DFT results

Q: What does r2SCAN meta-GGA give for B6NbScTi (space group #160)?
A: The volume of the unit cell (hexagonal axes) is 247.3 Å³, the number of atoms in the cell is 27 and the volume per atom is 9.160 Å³.

Q: What does rev-vdW-DF2 give for WMo3Te8 (space group Pmm2)?
A: The volume of the unit cell (12 atoms) is 304.6 Å³.